DFT results

At the DFT-r2SCAN level, X1-neodymium oxyorthosilicate (remark: 4f moments left out) shows a magnetic moment per formula unit of 0.00 μB.
According to vdW-DF-C09, W5Mn3 (P4/mmm) (remark: another spin order may be lower) has a magnetic moment per formula unit of 2.77 μB.
According to DFT-PBEsol, copper chromium diselenide (R3m) (remark: other calculations of this phase find no net moment) has a magnetic moment per formula unit of 3.00 μB.
According to DFT-PBE, RbCuAlN2 (P-4m2) (remark: another spin order may be lower) has a magnetic moment per formula unit of 0.66 μB.
At the DFT-r2SCAN level, InFeO3 (Cmcm) shows a magnetic moment per formula unit of 0.00 μB.
According to r2SCAN+U, super-tetragonal bismuth iron oxide has a magnetic moment per formula unit of 0.00 μB.
According to DFT-r2SCAN, TlCoNbSe3 (P2_1/m) has a magnetic moment per formula unit of 0.00 μB.
At the DFT-r2SCAN level, BiHf15Zr7Ge7O60 (Cm) shows a magnetic moment per formula unit of 0.00 μB.